First-principles data

AsIn₂P (P4̄m2) by r2SCAN+rVV10 => net magnetic moment 0.00 μB/formula unit